Computed values

Task: estimate the DFT (r2SCAN) result for AgCuSc2Se4 in I-42m.
Answer: wavenumber of the lowest-lying optical phonon at the Brillouin zone centre (negative if imaginary) 26.71 1/cm, average high-frequency dielectric constant 7.196 and n_avg (long-wavelength limit, mean over directions) 2.682

Q: What does DFT (r2SCAN) give for the Ru-Rh-Ga compound Ru3RhGa4 in Pmmm, No. 47?
A: The volume per atom is 13.5 Å^3/atom.

Q: What does hybrid DFT (HSE06) give for rubidium uranium sulfide (Rb5US6) in C2/m, No. 12?
A: The calculated lowest direct bandgap is 0.29 eV.

Task: estimate the r²SCAN with HSE06 band edges result for HfSiO4 with a crystalline Pt metal gate, with 4.5 interfacial O atoms per nm² (remark: a learned potential made the glass; doubtful).
Answer: p-type Schottky barrier height 2.495 eV

Q: What does DFT (r2SCAN) give for the La-Ni compound La3Ni2 in R-3c, No. 167?
A: The imaginary part of the interband dielectric function at 3 eV is 14 and the imaginary part of the interband dielectric function at 5 eV is 4.8.

Task: estimate the DFT (r2SCAN) result for the Zr-Ir compound Zr5Ir3 in P63/mcm, No. 193.
Answer: wavelength at the reflectance minimum 400 nm and reflectance at the dip 50 %

Q: What does hybrid DFT (HSE06) give for CuAg2Te2S6 in C2/m, No. 12?
A: The magnitude of the largest Cu magnetic moment within atomic spheres is 0.47 Bohr magnetons.

Task: estimate the r²SCAN+SOC result for holes in barium yttrium silver sulfide (Ba2YAg5S6) in C2/m, No. 12.
Answer: Seebeck coefficient (1e+18 cm⁻³ doping, 300 K) 502 μV/K, Seebeck coefficient (1e+19 cm⁻³ doping, 300 K) 307 μV/K, Seebeck coefficient (1e+20 cm⁻³ doping, 300 K) 133 μV/K and Seebeck coefficient (1e+21 cm⁻³ doping, 300 K) 42 μV/K